formula & symmetry & method & excess of the least direct gap over the band gap by DD-r2SCANH [eV] \\
\hline
Ga$_4$GeS$_4$ & I$\bar{4}$ & DD-r2SCANH with spin-orbit coupling & 0.00 \\
Rb$_2$BaCeO$_4$ & C2/m & DD-r2SCANH with spin-orbit coupling & 0.12 \\
SbSBr & Pnma & DD-r2SCANH with spin-orbit coupling & 0.13 \\
Na2PtS2 & C2/m & DD-r2SCANH with spin-orbit coupling & 0.70 \\
TlBa$_2$TaO$_6$ & Fm$\bar{3}$m & DD-r2SCANH with spin-orbit coupling & 0.35 \\
ZnTiN2 & I-42d & DD-r2SCANH with spin-orbit coupling & 0.93 \\
Sc3SeI7 & P3m1 & DD-r2SCANH with spin-orbit coupling & 0.01 \\
PbI$_2$ & P4$_2$/nmc & DD-r2SCANH with spin-orbit coupling & 0.31 \\